Q: What does r2SCAN+rVV10 give for NiAs-type ScTe (space group P63/mmc)?
A: The interband ε_2 at 0.5 eV is 30, the interband ε_2 at 0.75 eV is 26, the interband ε_2 at 1 eV is 19, the interband ε_2 at 1.25 eV is 13, the interband ε_2 at 1.5 eV is 11 and the interband ε_2 at 2 eV is 4.3.

Task: estimate the HSE06 result for a Lu-on-Hf substitution in melt-quenched amorphous Al₂₅Hf₁₂.₅O₆₂.₅ (at.%) (remark: this method missed its lab check; a learned potential made the glass).
Answer: σ[ε_vert(0→-1) − E_VBM] over sites 0.26 eV

Q: What does HSE06 give for Be vacancy in BeSnP2 (space group I-42d) (remark: further charges may be stable)?
A: The (+/2+) defect level above the top of the valence band is 0.41 eV, the (+/2+) defect level below the bottom of the conduction band is 1.23 eV, the (0/+) defect level above the top of the valence band is 0.71 eV, the (0/+) defect level below the bottom of the conduction band is 0.93 eV, the (2−/0) defect level above the top of the valence band is 0.90 eV and the (2−/0) defect level below the bottom of the conduction band is 0.75 eV.

Task: estimate the r2SCAN result for CaFeSi₂ (space group P2₁/m).
Answer: g(E_F) 0.39 per eV per atom

Task: estimate the PET-OMat-S (machine-learned potential) result for Zr₃CoNi₂Al₃ (space group P6̄2m).
Answer: Hill-averaged shear modulus G_H 54.65 GPa, modulus of elasticity (Hill average) 144.0 GPa, elastic constant C11 200.6 GPa, elastic constant C12 78.16 GPa, elastic constant C13 117.0 GPa and elastic constant C33 159.6 GPa

Task: estimate the r2SCAN result for cerussite (PbCO₃) (space group Pnma).
Answer: frequency of the most intense IR-active phonon 1413 1/cm, absolute infrared intensity of the most intense band 1510 km/mol, summed IR intensity ΣI_IR 4010 km/mol and highest infrared-active longitudinal optical mode frequency 1508 1/cm

Q: What does r2SCAN+D3(BJ) give for YCuP2Se6 (space group P-31c)?
A: The effective mass of electrons is 0.75 m_e.

Task: estimate the r2SCAN result for Sc2Ir3Si5 (space group Ibam).
Answer: g(E_F) 0.34 per eV per atom